Formula  Symmetry  Method  E_above_hull [meV/atom]  Atomization energy per atom [eV atom⁻¹]  Fermi-level density of states [per eV per atom]  Bare Sommerfeld coefficient [mJ/(mol K²)]  Theoretical density [g/cm^3]
orthorhombic nickel zinc boride (Ni6ZnB2)  Immm  r²SCAN  59  4.86  0.46  9.81  8.50